Zr5Sn2C3 (zirconium tin carbide) (space group #166); r2SCAN+rVV10; cell volume V (hexagonal axes) 508.5 Å³; number of formula units Z 3
Pd4Ag5 (space group Immm); DFT (PBEsol); cell volume V 281.1 Å³; number of atoms in the cell 18